Within DFT-r2SCAN, LaCuGa6 (P4/mmm) is found to have a conventional cell volume of 148.2 Å³ and a number of formula units Z of 1.